Simulation summary

| crystal | symmetry | method | result |
|---|---|---|---|
| monoclinic strontium nickel tungstate | C2/m, monoclinic | r2SCAN+U | cell volume 246.0 Å³; number of formula units Z 2 |
| Na2AgAuF8 | Fmmm | MS0 | volume of the conventional unit cell (Z = 4) 649.8 Å³ |
| trigonal Fe5Pb | P-3m1, trigonal | PET-OMat-S (machine-learned potential) | unit cell volume 82.17 Å³; number of formula units Z 1; volume per atom 13.70 Å³ |
| tetragonal Ca2PdSn | P4/mmm, tetragonal | DFT (PBEsol) | cell volume V (Z = 1) 95.55 Å³ |
| orthorhombic Ca2Nb4Ir3Pt | Amm2, orthorhombic | PET-OMAD-S (machine-learned potential) | cell volume (Z = 2) 407.4 Å³; volume per atom 20.37 Å³ |
| monoclinic ZrTa2Ga9 | C2/m, monoclinic | DFT (PBEsol) | cell volume V (Z = 2) 382.9 Å³; volume per atom 15.95 Å³ |
| rhombohedral CdSnS3 | R-3, rhombohedral | DFT (LDA) | unit cell volume (hexagonal axes) 641.3 Å³; number of formula units Z 6; volume per atom 21.38 Å³ |
| cubic TiCu2Al | Fm-3m, cubic | HISS | volume of the conventional unit cell (16 atoms) 214.6 Å³ |
| orthorhombic Rh2SnGe | Pmmn, orthorhombic | DFT (r2SCAN) | volume of the unit cell 137.4 Å³; number of atoms in the cell 8 |
| rhombohedral InAl2BP4 | R3m, rhombohedral | PBEsol+D3 | unit cell volume (hexagonal axes, 24 atoms) 464.4 Å³ |
| fcc aluminum | - | DFT (PBE) | cell volume (4 atoms) 65.72 Å³; volume per atom 16.43 Å³ |
| hexagonal Sr2Ag2BiSb | P-6m2, hexagonal | r2SCAN+rVV10 | conventional cell volume (6 atoms) 172.7 Å³; volume per atom 28.78 Å³ |
| hexagonal Lu3Sc5Se | P-62m, hexagonal | DFT (r2SCAN) | unit cell volume 222.7 Å³; number of atoms in the cell 9; volume per atom 24.75 Å³ |
| orthorhombic Na2LiZr3Rh3Sn3 | Imm2, orthorhombic | HISS | cell volume (Z = 2) 414.3 Å³; volume per atom 17.26 Å³ |
| cubic Rb3RhH6 | Fm-3m, cubic | hybrid DFT (HSE06) | conventional cell volume 664.3 Å³; number of atoms in the cell 40 |
| monoclinic K2BiSbTe4 | C2/m, monoclinic | SevenNet-l3i5 (machine-learned potential) | unit cell volume (Z = 2) 598.9 Å³ |
| LaSbTe | Pnma | DFT (PBE) | unit cell volume (12 atoms) 380.6 Å³ |
| orthorhombic HgCdTe2 | Pbam, orthorhombic | HSE06+D3 | unit cell volume 523.2 Å³; number of atoms in the cell 16; volume per atom 32.70 Å³ |
| LaIrAuGa2 | P4/nmm | DFT (r2SCAN) | volume of the conventional unit cell 199.4 Å³; number of atoms in the cell 10 |
| InSbSe | C2/m | r2SCAN+rVV10 | volume of the conventional unit cell 341.0 Å³; number of formula units Z 4 |
| rhombohedral Ga2NP | R3m, rhombohedral | hybrid DFT (HSE06) | unit cell volume (hexagonal axes, 24 atoms) 374.7 Å³ |
| rhombohedral Ge5Se2Te3 | R-3m, rhombohedral | DFT (r2SCAN) | cell volume (hexagonal axes, 30 atoms) 742.9 Å³ |
| rhombohedral Th2CN | R-3m, rhombohedral | DFT (r2SCAN) | volume of the conventional unit cell (hexagonal axes, 12 atoms) 220.9 Å³; volume per atom 18.41 Å³ |
| GaSe | P-6m2 | PBE+D4 | unit cell volume (Z = 4) 194.2 Å³ |